Simulation summary

| formula | space group | system | functional | remark | result |
|---|---|---|---|---|---|
| elpasolite Cs2NaScF6 | Fm-3m | interstitial F | r²SCAN with HSE06 band edges | - | ZPL energy for electron capture by the 0 charge state 6.46 eV; Franck–Condon shift for electron capture at charge 0 1.98 eV; avg. phonon energy (e⁻ capture at q = 0) 53 meV; lower-bound estimate of the Huang–Rhys parameter S for electron trapping in charge state 0 37.1; vertical emission energy for radiative electron capture by the 0 state 4.47 eV |
| triclinic Li2W2O7 | P-1 | iron substituting for lithium, site 2i at 0.14 0.5 0.77 | r²SCAN with HSE06 band edges | further charges may be stable | ZPL energy for electron capture by the +2 charge state 2.56 eV; Franck–Condon shift for electron capture at charge +2 0.76 eV; avg. phonon energy (e⁻ capture at q = +2) 73 meV; classical electron capture barrier ΔEb (initial charge +2) 1.06 eV; vertical emission energy for radiative electron capture by the +2 state 1.80 eV; luminescence band width at room temperature for capture of an electron by the defect with charge +2 0.59 eV |
| InNbO4 | P2/c | interstitial H | DD-RSH-CAM | further charges may be stable | ZPL for capture of a valence-band hole (initial charge state 0) 4.84 eV; lattice relaxation energy for hole capture by the 0 charge state 1.06 eV; average phonon energy ⟨ħω⟩ for hole trapping at a defect of charge 0 86 meV; lower bound on the Huang–Rhys factor S for hole capture in charge state 0 12.3; classical activation barrier to radiationless hole capture at a centre of charge 0 3.38 eV; photoluminescence peak energy for radiative recombination of a valence-band hole with the defect in charge state 0 3.78 eV |
| triclinic KNa2P3O9 | P-1 | oxygen vacancy, site 2i at 0.26 0.58 0.87 | r²SCAN with HSE06 band edges | further charges may be stable; From another starting structure this defect rearranged the whole cell, so a lower form exists, its energies are upper limits, and its levels may be wrong | ZPL energy for electron capture by the +1 charge state 5.18 eV; Franck–Condon shift for electron capture at charge +1 2.01 eV; vertical emission energy for radiative electron capture by the +1 state 3.18 eV; luminescence band width at room temperature for capture of an electron by the defect with charge +1 0.98 eV |
| orthorhombic AgVO3·H2O | Pnma | silicon substituting for vanadium | r²SCAN+rVV10 with HSE06 band edges | further charges may be stable | ZPL energy for electron capture by the 0 charge state 1.99 eV; Franck–Condon shift for electron capture at charge 0 0.50 eV; avg. phonon energy (e⁻ capture at q = 0) 113 meV; classical electron capture barrier ΔEb (initial charge 0) 1.09 eV; vertical emission energy for radiative electron capture by the 0 state 1.49 eV; luminescence band width at room temperature for capture of an electron by the defect with charge 0 0.57 eV |
| trigonal SrMgZnF6 | P-31c | oxygen substituting for fluorine | r²SCAN with HSE06 band edges | - | ZPL for capture of a valence-band hole (initial charge state -1) 3.95 eV |
| cubic TaRuSb | F-43m | tantalum vacancy | r²SCAN with HSE06 band edges | - | ZPL for capture of a valence-band hole (initial charge state 0) 0.74 eV; lattice relaxation energy for hole capture by the 0 charge state 0.20 eV; average phonon energy ⟨ħω⟩ for hole trapping at a defect of charge 0 21 meV; lower bound on the Huang–Rhys factor S for hole capture in charge state 0 9.6; classical activation barrier to radiationless hole capture at a centre of charge 0 0.36 eV; photoluminescence peak energy for radiative recombination of a valence-band hole with the defect in charge state 0 0.54 eV |
| Bi14Mo5O36 | C2 | O vacancy, site 4c at 0.12 0.78 0.02 | r²SCAN with HSE06 band edges | further charges may be stable | ZPL for capture of a valence-band hole (initial charge state +1) 2.60 eV; lattice relaxation energy for hole capture by the +1 charge state 0.55 eV; average phonon energy ⟨ħω⟩ for hole trapping at a defect of charge +1 76 meV; classical activation barrier to radiationless hole capture at a centre of charge +1 1.89 eV; photoluminescence peak energy for radiative recombination of a valence-band hole with the defect in charge state +1 2.05 eV; luminescence band width at room temperature for capture of a hole by the defect with charge +1 0.51 eV |
| orthorhombic Dy2ZnS4 | Pnma | zinc vacancy | r²SCAN with HSE06 band edges | - | ZPL energy for electron capture by the -1 charge state 2.27 eV; Franck–Condon shift for electron capture at charge -1 0.62 eV; avg. phonon energy (e⁻ capture at q = -1) 21 meV; lower-bound estimate of the Huang–Rhys parameter S for electron trapping in charge state -1 30.1; classical electron capture barrier ΔEb (initial charge -1) 1.10 eV; vertical emission energy for radiative electron capture by the -1 state 1.65 eV |
| CdInPS | R3m | Mn on In's site | r²SCAN+rVV10 with HSE06 band edges | further charges may be stable | ZPL energy for electron capture by the 0 charge state 0.88 eV |
| trigonal ScSiTe3 | P-31m | silicon vacancy | r²SCAN+rVV10 with HSE06 band edges | further charges may be stable | ZPL for capture of a valence-band hole (initial charge state -2) 0.65 eV; lattice relaxation energy for hole capture by the -2 charge state 0.10 eV; photoluminescence peak energy for radiative recombination of a valence-band hole with the defect in charge state -2 0.55 eV; luminescence band width at room temperature for capture of a hole by the defect with charge -2 0.17 eV |
| monoclinic Sr5Ge2N6 | C2/c | strontium vacancy, site 8f at 0.16 0.41 0.72 | r²SCAN with HSE06 band edges | further charges may be stable | ZPL energy for electron capture by the -1 charge state 1.71 eV; Franck–Condon shift for electron capture at charge -1 0.59 eV; avg. phonon energy (e⁻ capture at q = -1) 49 meV; lower-bound estimate of the Huang–Rhys parameter S for electron trapping in charge state -1 12.1; classical electron capture barrier ΔEb (initial charge -1) 0.54 eV; vertical emission energy for radiative electron capture by the -1 state 1.12 eV |
| BaSi6ON8 | Imm2 | S on N's site, site 4c at 0.23 0 0.44 | r²SCAN with HSE06 band edges | - | ZPL for capture of a valence-band hole (initial charge state -1) 4.13 eV |
| Mg2VN3 | Cmc21 | O on N's site, site 8b at 0.15 0.18 0.58 | r²SCAN with HSE06 band edges | further charges may be stable | ZPL for capture of a valence-band hole (initial charge state 0) 2.29 eV; lattice relaxation energy for hole capture by the 0 charge state 0.54 eV; average phonon energy ⟨ħω⟩ for hole trapping at a defect of charge 0 87 meV; lower bound on the Huang–Rhys factor S for hole capture in charge state 0 6.2; classical activation barrier to radiationless hole capture at a centre of charge 0 1.41 eV; photoluminescence peak energy for radiative recombination of a valence-band hole with the defect in charge state 0 1.75 eV |
| gamma-Si3N4 | - | silicon on the nitrogen site | r²SCAN with HSE06 band edges | - | ZPL for capture of a valence-band hole (initial charge state -1) 3.66 eV; lattice relaxation energy for hole capture by the -1 charge state 0.71 eV; average phonon energy ⟨ħω⟩ for hole trapping at a defect of charge -1 90 meV; lower bound on the Huang–Rhys factor S for hole capture in charge state -1 7.9; classical activation barrier to radiationless hole capture at a centre of charge -1 3.07 eV; photoluminescence peak energy for radiative recombination of a valence-band hole with the defect in charge state -1 2.95 eV |
| monoclinic Hg(NO3)(OH) | P2_1/c | silver substituting for mercury | r²SCAN+rVV10 with HSE06 band edges | - | ZPL for capture of a valence-band hole (initial charge state -1) 2.16 eV |
| tetragonal CdIn2GeAs4 | I-42m | arsenic vacancy | r²SCAN+rVV10 with HSE06 band edges | - | ZPL for capture of a valence-band hole (initial charge state 0) 0.32 eV; lattice relaxation energy for hole capture by the 0 charge state 0.20 eV; average phonon energy ⟨ħω⟩ for hole trapping at a defect of charge 0 11 meV; classical activation barrier to radiationless hole capture at a centre of charge 0 0.02 eV |
| rhombohedral YOF | R-3m | ruthenium at an interstitial site | HSE06 hybrid DFT | - | ZPL for capture of a valence-band hole (initial charge state +1) 3.99 eV; lattice relaxation energy for hole capture by the +1 charge state 1.53 eV; average phonon energy ⟨ħω⟩ for hole trapping at a defect of charge +1 55 meV; lower bound on the Huang–Rhys factor S for hole capture in charge state +1 27.8; classical activation barrier to radiationless hole capture at a centre of charge +1 0.99 eV; photoluminescence peak energy for radiative recombination of a valence-band hole with the defect in charge state +1 2.46 eV |
| tetragonal Ti2Pd2AlSb | I-42d | titanium vacancy | r²SCAN with HSE06 band edges | further charges may be stable | ZPL energy for electron capture by the 0 charge state 0.46 eV; Franck–Condon shift for electron capture at charge 0 0.05 eV; vertical emission energy for radiative electron capture by the 0 state 0.41 eV; luminescence band width at room temperature for capture of an electron by the defect with charge 0 0.13 eV |
| tetragonal Sr2TeF2 | I4/mmm | tellurium vacancy | r²SCAN with HSE06 band edges | further charges may be stable | ZPL energy for electron capture by the +2 charge state 1.59 eV; Franck–Condon shift for electron capture at charge +2 0.65 eV; avg. phonon energy (e⁻ capture at q = +2) 20 meV; lower-bound estimate of the Huang–Rhys parameter S for electron trapping in charge state +2 32.0; classical electron capture barrier ΔEb (initial charge +2) 0.34 eV; vertical emission energy for radiative electron capture by the +2 state 0.94 eV |
| monoclinic RbTi2Br9 | P2/c | oxygen substituting for bromine, site 2f at 0.5 0.46 0.25 | r²SCAN+rVV10 with HSE06 band edges | - | ZPL energy for electron capture by the 0 charge state 1.53 eV; Franck–Condon shift for electron capture at charge 0 0.73 eV; avg. phonon energy (e⁻ capture at q = 0) 23 meV; lower-bound estimate of the Huang–Rhys parameter S for electron trapping in charge state 0 32.3; classical electron capture barrier ΔEb (initial charge 0) 0.22 eV; vertical emission energy for radiative electron capture by the 0 state 0.80 eV |
| orthorhombic NbOF3 | Cmcm | oxygen self-interstitial | r²SCAN+rVV10 with HSE06 band edges | - | ZPL energy for electron capture by the +1 charge state 2.15 eV; Franck–Condon shift for electron capture at charge +1 1.69 eV; avg. phonon energy (e⁻ capture at q = +1) 70 meV; lower-bound estimate of the Huang–Rhys parameter S for electron trapping in charge state +1 24.3; classical electron capture barrier ΔEb (initial charge +1) 0.03 eV |
| orthorhombic MgSn2O5 | Cmcm | tin vacancy | r²SCAN with HSE06 band edges | further charges may be stable | ZPL energy for electron capture by the +1 charge state 2.20 eV; Franck–Condon shift for electron capture at charge +1 1.58 eV |
| BaCuScTe2Se | Cmcm | Cr on Sc's site | r²SCAN+rVV10 with HSE06 band edges | - | ZPL for capture of a valence-band hole (initial charge state -1) 0.77 eV; lattice relaxation energy for hole capture by the -1 charge state 0.34 eV; average phonon energy ⟨ħω⟩ for hole trapping at a defect of charge -1 17 meV; lower bound on the Huang–Rhys factor S for hole capture in charge state -1 19.4; classical activation barrier to radiationless hole capture at a centre of charge -1 0.14 eV; photoluminescence peak energy for radiative recombination of a valence-band hole with the defect in charge state -1 0.44 eV |
| tetragonal AgMgAsO4 | I-4 | nitrogen substituting for oxygen | r²SCAN with HSE06 band edges | further charges may be stable | ZPL energy for electron capture by the 0 charge state 1.19 eV; Franck–Condon shift for electron capture at charge 0 0.81 eV; avg. phonon energy (e⁻ capture at q = 0) 64 meV; lower-bound estimate of the Huang–Rhys parameter S for electron trapping in charge state 0 12.6; classical electron capture barrier ΔEb (initial charge 0) 0.04 eV |
| beta-ZnP2 | P2_1/c | oxygen substituting for phosphorus, site 4e at 0.08 0.74 0.89 | r²SCAN with HSE06 band edges | - | ZPL for capture of a valence-band hole (initial charge state -1) 1.00 eV; lattice relaxation energy for hole capture by the -1 charge state 0.33 eV; average phonon energy ⟨ħω⟩ for hole trapping at a defect of charge -1 23 meV; lower bound on the Huang–Rhys factor S for hole capture in charge state -1 14.6; classical activation barrier to radiationless hole capture at a centre of charge -1 0.33 eV; photoluminescence peak energy for radiative recombination of a valence-band hole with the defect in charge state -1 0.67 eV |
| tetragonal In2TeSe2 | I4_1md | cobalt substituting for indium | r²SCAN+rVV10 with HSE06 band edges | - | ZPL energy for electron capture by the 0 charge state 1.47 eV; Franck–Condon shift for electron capture at charge 0 0.17 eV; avg. phonon energy (e⁻ capture at q = 0) 24 meV; lower-bound estimate of the Huang–Rhys parameter S for electron trapping in charge state 0 7.2; classical electron capture barrier ΔEb (initial charge 0) 2.51 eV; vertical emission energy for radiative electron capture by the 0 state 1.30 eV |
| Ag2GaBSe4 | I-4 | Ga on Ag's site, site 2a at 0 0 0 | r²SCAN with HSE06 band edges | further charges may be stable | ZPL for capture of a valence-band hole (initial charge state +1) 1.04 eV; lattice relaxation energy for hole capture by the +1 charge state 0.42 eV; average phonon energy ⟨ħω⟩ for hole trapping at a defect of charge +1 26 meV; lower bound on the Huang–Rhys factor S for hole capture in charge state +1 16.5; classical activation barrier to radiationless hole capture at a centre of charge +1 0.23 eV; photoluminescence peak energy for radiative recombination of a valence-band hole with the defect in charge state +1 0.62 eV |
| monoclinic ordered Ga0.25Al0.75N | Pm | nitrogen on the aluminum site, site 1b at 1.0 0.5 0.5 | r²SCAN with HSE06 band edges | - | ZPL energy for electron capture by the +1 charge state 2.70 eV; Franck–Condon shift for electron capture at charge +1 0.90 eV; avg. phonon energy (e⁻ capture at q = +1) 59 meV; lower-bound estimate of the Huang–Rhys parameter S for electron trapping in charge state +1 15.4; classical electron capture barrier ΔEb (initial charge +1) 0.89 eV; vertical emission energy for radiative electron capture by the +1 state 1.79 eV |
| double perovskite La2MgTiO6 | - | nitrogen substituting for oxygen, site 4e at 0.26 0.71 0.04 | r²SCAN with HSE06 band edges | further charges may be stable | ZPL energy for electron capture by the 0 charge state 3.14 eV; Franck–Condon shift for electron capture at charge 0 1.02 eV; avg. phonon energy (e⁻ capture at q = 0) 60 meV; lower-bound estimate of the Huang–Rhys parameter S for electron trapping in charge state 0 17.2; classical electron capture barrier ΔEb (initial charge 0) 1.09 eV; vertical emission energy for radiative electron capture by the 0 state 2.11 eV |
| cinnabar (HgS) | P3221 | Li on Hg's site | HSE06 hybrid DFT | - | ZPL energy for electron capture by the 0 charge state 1.23 eV; avg. phonon energy (e⁻ capture at q = 0) 21 meV |
| monoclinic SrTiSiO5 | C2/c | hydrogen at an interstitial site | r²SCAN with HSE06 band edges | further charges may be stable | ZPL for capture of a valence-band hole (initial charge state 0) 3.70 eV; lattice relaxation energy for hole capture by the 0 charge state 1.00 eV; average phonon energy ⟨ħω⟩ for hole trapping at a defect of charge 0 91 meV; lower bound on the Huang–Rhys factor S for hole capture in charge state 0 10.9; classical activation barrier to radiationless hole capture at a centre of charge 0 1.83 eV; photoluminescence peak energy for radiative recombination of a valence-band hole with the defect in charge state 0 2.70 eV |